Computed values

Ga<sub>3</sub>Au<sub>4</sub>Ba<sub>2</sub>Si [P-4m2, no. 115] was studied in r²SCAN, where its mean Bader charge (Ba) equals 1.32 e, its mean Bader charge (Au) equals -0.97 e, its mean Bader charge (Ga) equals 0.35 e and its mean Bader charge (Si) equals 0.20 e.
Recoil-free γ-ray resonance absorption by iridium-193 in IrLa<sub>5</sub>Ge<sub>2</sub> [Pnma, no. 62] was studied in r²SCAN, where its isomer shift against Ir metal (Ir) equals 3.04 mm/s.